r2SCAN meta-GGA run on La6YSc [P4/mmm] finished: unit cell volume (8 atoms) = 283.0 Å³
r2SCAN meta-GGA run on Mn2Ti3O8 [P4332] finished: unit cell volume = 615.7 Å³, number of formula units Z = 4
SCAN run on wurtzite indium monoantimonide [P63mc] finished: conventional cell volume = 138.6 Å³, number of formula units Z = 2, volume per atom = 34.66 Å³
SevenNet-l3i5 (machine-learned potential) run on B2 PdIn finished: cell volume (2 atoms) = 36.23 Å³
GGA-PBE run on Ga8P7As [F-43m] finished: volume of the unit cell = 1354 Å³, number of formula units Z = 4
PET-MAD-S 1.6 (machine-learned potential) run on MgHf3N4 [Pm-3m] finished: unit cell volume = 90.31 Å³, number of atoms in the cell = 8, volume per atom = 11.29 Å³
GGA-PBEsol run on SrCa3 [Pm-3m] finished: unit cell volume = 172.8 Å³, number of atoms in the cell = 4, volume per atom = 43.21 Å³
r2SCAN meta-GGA run on anatase (titanium(IV) oxide) finished: volume of the conventional unit cell = 136.8 Å³, number of formula units Z = 4
r2SCAN meta-GGA run on TiPd3In [C2/c] finished: unit cell volume (20 atoms) = 318.6 Å³
MACE-MPA-0+D3(BJ) (machine-learned potential) run on Ba3SrNb2O9 [P-3m1] finished: conventional cell volume (15 atoms) = 239.7 Å³, volume per atom = 15.98 Å³
SevenNet-0 (machine-learned potential) run on Hf4TiVN4 [Cm] finished: volume of the conventional unit cell (Z = 2) = 260.0 Å³
GGA-PBEsol run on YbPdCu4 [F-43m] finished: unit cell volume = 334.8 Å³, number of formula units Z = 4
r2SCAN meta-GGA run on SrCo2S2 [I4/mmm] finished: volume of the conventional unit cell = 170.0 Å³, number of atoms in the cell = 10
r2SCAN meta-GGA run on LiIn3F6 [Fm-3m] finished: unit cell volume = 587.2 Å³, number of formula units Z = 4
r²SCAN+U run on BaMoF5 [C2/c] finished: unit-cell volume = 548.0 Å³, number of formula units Z = 4
r2SCAN meta-GGA run on molybdenum tetraphosphide (MoP4) [C2/c] finished: unit cell volume = 325.8 Å³, number of formula units Z = 4
r²SCANh run on baria (BaO) [F-43m] finished: conventional cell volume (Z = 4) = 207.2 Å³, volume per atom = 25.90 Å³
r2SCAN meta-GGA run on Li4ON2 [Imm2] finished: unit cell volume (28 atoms) = 261.5 Å³
MACE-MPA-0 (machine-learned potential) run on Sn8Si7C [R3m] finished: volume of the unit cell (hexagonal axes, Z = 3) = 1245 Å³, volume per atom = 25.94 Å³
GGA-PBEsol run on In2AlSb3 [Cm] finished: conventional cell volume = 305.0 Å³, number of atoms in the cell = 12
SevenNet-l3i5 (machine-learned potential) run on CuS2O7 [P-1] finished: unit cell volume (20 atoms) = 291.0 Å³, volume per atom = 14.55 Å³
rSCAN run on Mg2GeS4 [Fd-3m] finished: unit cell volume = 1088 Å³, number of atoms in the cell = 56, volume per atom = 19.42 Å³
GFN1-xTB (tight binding) run on In3Al2P4N [R3m] finished: unit cell volume (hexagonal axes) = 685.7 Å³, number of atoms in the cell = 30
GGA-PBEsol run on Mg2TiSiN4 [Pmn21] finished: conventional cell volume = 183.4 Å³, number of atoms in the cell = 16